First-principles data

- CsMn(SCN)3 in P21/c, neutral N vacancy, site 4e at 0.28 0.59 0.47, N-rich: r2SCAN ΔE_f 2.60 eV
- Nb6C3N in #146, neutral carbon antisite on the nitrogen site, 40-atom cell, chemical potentials of the pure elements: PET-OMAD-S (machine-learned potential) ΔE_f 1.49 eV
- Sr3Pt4Zn4 in #71, neutral zinc antisite on the platinum site (3-fold site), 33-atom cell, chemical potentials of the pure elements: GAM (remark: doubtful: it includes the strain energy of another functional's geometry) ΔE_f 1.18 eV
- Ti3Pt2NiGe3 in #156, neutral germanium vacancy (next to 4 Pt), 36-atom cell, chemical potentials of the pure elements: rev-vdW-DF2 (remark: doubtful: it includes the strain energy of another functional's geometry) ΔE_f 3.81 eV